DFT results

compound  method  result
P63/mmc Ti3SiC2(0001) on I41/amd GdVO4(110)  r2SCAN+rVV10  shortest distance across 2.07 Å; interface dipole 0.02 eV
Ru2Si(010)/CaGeN2(100) interface  r2SCAN+rVV10  shortest distance across 1.96 Å; interface dipole 2.07 eV
Nb(100)/SrWO4(001) interface  r2SCAN+rVV10  shortest distance across 1.96 Å; interface dipole 0.423 eV
Zr(0001)/CuAlSe2(101) interface  r2SCAN+rVV10  shortest distance across 2.65 Å; interface dipole 0.28 eV
Ima2 Ba2In2O5(100) on Fm-3m CrN(100)  r2SCAN+rVV10  shortest distance across 1.73 Å
Fd-3m MgAl2O4(100) on P4/nmm SmSF(001)  r2SCAN+rVV10  shortest distance across 2.21 Å
Cr(110)/MgAl2O4(110) interface  r2SCAN+rVV10  shortest distance across 1.97 Å; interface dipole 1.25 eV
Im-3m Ta(110) on Cmcm CsCuO(110)  r2SCAN+rVV10  shortest distance across 3.92 Å; interface dipole 3.15 eV
Cs(110)/La2O2S(01-11) interface  r2SCAN+rVV10  shortest distance across 3.10 Å; interface dipole 0.197 eV
W2B(001)/Ga2AsP(001) [zincblende (100)] interface  r2SCAN+rVV10  shortest distance across 2.37 Å; interface dipole 0.73 eV
Ti3SiC2(0001)/AlAs(111)A interface  r2SCAN+rVV10  shortest distance across 2.54 Å; interface dipole 1.00 eV
Cr2AlC(0001)/ZnCO3(10-14) interface  r2SCAN+rVV10  shortest distance across 2.00 Å; interface dipole -0.33 eV
Hf3Te2(001)/Ca4P2O(001) interface  r2SCAN+rVV10  shortest distance across 3.20 Å; interface dipole 0.54 eV
YPt2(110)/InBr(010) interface  r2SCAN+rVV10  shortest distance across 2.68 Å; interface dipole -0.59 eV
W2C(101)/cubic HfO2(111) interface  r2SCAN+rVV10  shortest distance across 2.04 Å; interface dipole 0.32 eV
YB2(11-20)/ZnAl2O4(110) interface  r2SCAN+rVV10  shortest distance across 1.48 Å; interface dipole -1.11 eV
MgAl2O4(100)/Si(110) interface, coincidence cell 3  r2SCAN+rVV10  shortest distance across 1.68 Å
P42/nmc Nb4O5(100) on Fm-3m BaO(100)  r2SCAN+rVV10  shortest distance across 1.94 Å
TaN(11-20) (P-62m)/Ca4Al6O13(100) interface  r2SCAN+rVV10  shortest distance across 1.82 Å
Pm-3m ScPd3(100) on P-3m1 SrZn2P2(10-11)  r2SCAN+rVV10  shortest distance across 2.45 Å; interface dipole 1.17 eV
BaZnOS(010)/Ge(100) interface  r2SCAN+rVV10  shortest distance across 2.55 Å
VTc(110)/ZnGa2O4(110) interface  r2SCAN+rVV10  shortest distance across 1.89 Å; interface dipole -0.396 eV
YSe(100)/GaSb(100) interface  r2SCAN+rVV10  shortest distance across 2.83 Å; interface dipole -1.79 eV
rhombohedral MoS2(0001)/Cu3NbS4(110) interface  r2SCAN+rVV10  shortest distance across 2.20 Å
In(101)/Ta2O5(100) interface  r2SCAN+rVV10  shortest distance across 2.44 Å; interface dipole -0.50 eV
R-3m Bi(01-12) on P42/mnm CoF2(100)  r2SCAN+rVV10  shortest distance across 2.99 Å; interface dipole -0.69 eV
Cr2AlC(0001)/CuBSe2(110) interface  r2SCAN+rVV10  shortest distance across 2.02 Å; interface dipole 0.34 eV
TiN(100)/NdSF(001) interface  r2SCAN+rVV10  shortest distance across 2.94 Å; interface dipole -1.66 eV
Ba2ZrO4(001)/Cu2O(110) interface  r2SCAN+rVV10  shortest distance across 1.78 Å
LiC(101)/B4C(010) interface  r2SCAN+rVV10  shortest distance across 1.54 Å
Pb2ZrTiO6(100) [perovskite (110)]/Si3Ge(110) [diamond structure (100)] interface, coincidence cell 2  r2SCAN+rVV10  shortest distance across 1.67 Å
NbAs2(001)/cubic La2O3(110) interface  r2SCAN+rVV10  shortest distance across 1.95 Å; interface dipole 2.53 eV